Computed values

At the DFT (r2SCAN) level, Ca4PdPt (C2/c) shows a D(EF) of 0.43 per eV per atom.

At the DFT (r2SCAN) level, Y2Co2GeSiC (Cm) shows an elastic tensor component C46 of 6.9 GPa.

According to DFT (r2SCAN), La3Ir2CuIn3 (P-62m) has a hyperbolic window width of 0.00 eV and a ⟨ε2^inter⟩ (800–2500 nm) of 35.

According to r²SCAN+rVV10, Ti2Al (I4/mcm) has an atomic volume of 16.9 Å³/atom.

According to DFT (LDA), CaGeSeO6 (P312) (remark: doubtful: it includes the strain energy of another functional's geometry) has a formation enthalpy of -1.75 eV atom⁻¹.

At the DFT (r2SCAN) level, Sr3Au3Ge2 (Cmcm) shows a volume-normalized absorption cross section of a small nanosphere in water (400–700 nm) of 27 μm²/μm³ and a volume-normalized absorption cross section of a small nanosphere in water (700–1350 nm) of 5.9 μm²/μm³.

At the r²SCAN+U shifted to the HSE06 gap level, Ba2Nd2Fe4O11 (Cmmm) shows a refractive index na at 589 nm of 2.28, a refractive index nb at 589 nm of 2.27 and a refractive index nc at 589 nm of 2.30.

At the r²SCAN+rVV10 level, C12H5Cl2N5O7 (P-1) shows a nearest-neighbour bond length d(C–H) of 1.08 Å, a nearest-neighbour bond length d(O–N) of 1.22 Å, a closest N–N contact distance of 1.28 Å, a closest C–C contact distance of 1.38 Å and a nearest-neighbour bond length d(C–Cl) of 1.71 Å.

According to DFT (LDA), Nb2Ru (P-3m1) (remark: doubtful: it includes the strain energy of another functional's geometry) has a formation enthalpy of -0.20 eV atom⁻¹.

According to DFT (r2SCAN), BaYAu (P4/nmm) has an elastic tensor component C11 of 51.2 GPa, an elastic tensor component C12 of 25.4 GPa, an elastic tensor component C13 of 27.3 GPa, an elastic tensor component C33 of 56.2 GPa, an elastic tensor component C44 of 5.9 GPa and an elastic tensor component C66 of 12.6 GPa.

At the DFT (r2SCAN) level, La2Au2SnGe (P3m1) shows a nearest-neighbour bond length d(Au–Ge) of 2.69 Å, a nearest-neighbour bond length d(Au–Sn) of 2.70 Å, a nearest-neighbour bond length d(La–Ge) of 3.20 Å and a nearest-neighbour bond length d(La–Au) of 3.24 Å.

At the DFT (r2SCAN) level, CaPbGa4O8 (Imm2) shows an energy spacing of the two uppermost valence bands of 0.15 eV.

According to DFT (r2SCAN), Sr2(SeO4)F2 (C2/c) has a 1D u_rms(Sr) at 0 K of 0.042 Å, a 1D u_rms(Se) at 0 K of 0.038 Å, a 1D u_rms(O) at 0 K of 0.064 Å and a 1D u_rms(F) at 0 K of 0.064 Å.

According to PET-MAD-S 1.6+D3(BJ) (machine-learned potential), Ca3SeC3 (P-6m2) (+1% biaxial strain in the (0001) plane) has an atomic volume of 19.0 Å³/atom.

At the HSE06+SOC level, NbCoSn (F-43m) shows a thermoelectric power of the undoped crystal at 900 K with density-of-states scattering of -584 μV/K.

According to DFT (r2SCAN), Ca4Ga3Al (Pmm2) has an elastic tensor component C11 of 35.9 GPa, an elastic tensor component C12 of 28.2 GPa, an elastic tensor component C13 of 27.0 GPa, an elastic tensor component C22 of 97.7 GPa, an elastic tensor component C23 of 22.9 GPa and an elastic tensor component C33 of 78.6 GPa.